Simulation summary

Crystal  Space group  Theory  Result
beta-MoGe2  I4/mmm  DFT-PBEsol  unit cell volume 89.01 Å³; number of atoms in the cell 6
K3NaH4S4  P1  DFT-PBEsol  unit cell volume 335.6 Å³; number of formula units Z 1; volume per atom 27.97 Å³
BaSr2Hf3O9  P-3m1  DFT-PBEsol  unit cell volume (Z = 1) 210.3 Å³
ordered Zr0.2Ti0.8Se2  P-3m1  r²SCAN+rVV10  unit cell volume 340.8 Å³; number of atoms in the cell 15